Computed values

HSE06 hybrid DFT predicts that Zr3Ga3Al2 (Pmmm) has a lowest optical phonon at the zone centre (negative if imaginary) of 96.12 cm⁻¹.
rigid-ion Morse (force field) gives BaCaSn3O8 (#8) a lowest optical phonon at the zone centre (negative if imaginary) of 94.87 cm⁻¹.
SevenNet-l3i5 (machine-learned potential) predicts that NaGaSi (#194) has a lowest optical phonon at the zone centre (negative if imaginary) of 33.98 cm⁻¹.
r2SCAN meta-GGA gives NaAgBr2 (#166) a lowest optical phonon at the zone centre (negative if imaginary) of 63.44 cm⁻¹, a mean electronic relative permittivity of 3.625, a long-wavelength refractive index (mean over directions) of 1.904 and a birefringence (extraordinary less ordinary index) of -0.058.
GGA-PBEsol gives ScCdPd4 (#216) a lowest optical phonon at the zone centre (negative if imaginary) of -37.28 cm⁻¹.
rev-vdW-DF2 gives BaPdTe (#187) a lowest optical phonon at the zone centre (negative if imaginary) of 37.36 cm⁻¹.
GGA-PBEsol predicts that BaZn2Si (#194) has a lowest optical phonon at the zone centre (negative if imaginary) of 60.52 cm⁻¹.
GGA-PBEsol gives ordered Sn0.125Ge0.25Si0.625 (#25) (under biaxial strain of -2.4% in the (100) plane) a lowest optical phonon at the zone centre (negative if imaginary) of 61.73 cm⁻¹.
PET-OMat-S (machine-learned potential) predicts that Li2Mg2SbP (#99) has a lowest optical phonon at the zone centre (negative if imaginary) of -123.1 cm⁻¹.
HSE06 hybrid DFT gives Li6YLuAs4 (#12) (under biaxial strain of +2% in the (100) plane) a lowest optical phonon at the zone centre (negative if imaginary) of 80.81 cm⁻¹.
BLYP+U gives KHfF5 (#71) a lowest optical phonon at the zone centre (negative if imaginary) of 43.91 cm⁻¹, a mean electronic relative permittivity of 1.858 and a long-wavelength refractive index (mean over directions) of 1.363.
rVV10 gives MgMn2Cl6 (#12) (remark: not the ground state) a lowest optical phonon at the zone centre (negative if imaginary) of 57.78 cm⁻¹.
GGA-PBEsol gives In2Al3GaAs4P2 (#8) (at p = 4 GPa) a lowest optical phonon at the zone centre (negative if imaginary) of 23.28 cm⁻¹.
PET-OMAD-S (machine-learned potential) predicts that MgZr2Rh (#99) (uniaxial strain ε = +1.5% along [110]) has a lowest optical phonon at the zone centre (negative if imaginary) of 118.5 cm⁻¹.
PET-MAD-S 1.6 (machine-learned potential) predicts that CaPdH6 (#166) has a lowest optical phonon at the zone centre (negative if imaginary) of 125.0 cm⁻¹.
HSE06+D3 gives C2INO (P-1) (at 2 GPa) a lowest optical phonon at the zone centre (negative if imaginary) of 40.45 cm⁻¹.
HISS predicts that LiSrRhF6 (#149) has a lowest optical phonon at the zone centre (negative if imaginary) of 99.16 cm⁻¹.
GGA-PBEsol predicts that BaMgAsH (#129) has a lowest optical phonon at the zone centre (negative if imaginary) of 74.32 cm⁻¹.
r2SCAN meta-GGA gives 3C-SiC (under biaxial strain of +1.5% in the (111) plane) a lowest optical phonon at the zone centre (negative if imaginary) of 766.4 cm⁻¹.
SevenNet-l3i5 (machine-learned potential) gives La2ZnGe (#225) a lowest optical phonon at the zone centre (negative if imaginary) of 81.18 cm⁻¹.
GGA-PBEsol predicts that CoNi2IrAl4 (Pmmm) has a lowest optical phonon at the zone centre (negative if imaginary) of 126.7 cm⁻¹, an electron-phonon coupling constant λ of 0.229 and an electrons' mean free path at 300 K of 13.90 nm.
BEEF-vdW gives In3AlAs3Sb (#25) a lowest optical phonon at the zone centre (negative if imaginary) of 35.67 cm⁻¹.
r2SCAN+D3(BJ) gives Bi3SbS4Br4 (#1) a lowest optical phonon at the zone centre (negative if imaginary) of 36.84 cm⁻¹.
r2SCAN meta-GGA gives Cu5Sn (#5) a lowest optical phonon at the zone centre (negative if imaginary) of 78.53 cm⁻¹.
HSEsol gives FePt2Ni (#123) (under uniaxial strain of -2.25% in the [001] direction, other dimensions fixed) a lowest optical phonon at the zone centre (negative if imaginary) of 117.7 cm⁻¹.
r2SCAN+D3(BJ) predicts that Sn3S2Se4 (#164) (under biaxial strain of +4.5% in the (0001) plane) has a lowest optical phonon at the zone centre (negative if imaginary) of 21.41 cm⁻¹.
PET-MAD-S 1.6 (machine-learned potential) predicts that Ti3MoAl2 (P4/mmm) has a lowest optical phonon at the zone centre (negative if imaginary) of 121.8 cm⁻¹.
SevenNet-0 (machine-learned potential) gives Hf2V2W3 (#166) a lowest optical phonon at the zone centre (negative if imaginary) of 36.74 cm⁻¹.
rVV10 predicts that VHfS4 (#187) (in the WHfS4 lattice) has a lowest optical phonon at the zone centre (negative if imaginary) of 20.15 cm⁻¹.
r2SCAN+D3(BJ)-ATM predicts that K3Ta2NbO9 (#164) has a lowest optical phonon at the zone centre (negative if imaginary) of -102.2 cm⁻¹, a mean electronic relative permittivity of 5.167, a long-wavelength refractive index (mean over directions) of 2.273 and a birefringence (extraordinary less ordinary index) of -0.002.
r2SCAN meta-GGA predicts that Ba2IrO4 (#139) (under uniaxial strain of -1.5% in the [110] direction, other dimensions fixed) has a lowest optical phonon at the zone centre (negative if imaginary) of 95.68 cm⁻¹.
HSE06 hybrid DFT predicts that SnPtO4 (#109) has a lowest optical phonon at the zone centre (negative if imaginary) of 90.31 cm⁻¹.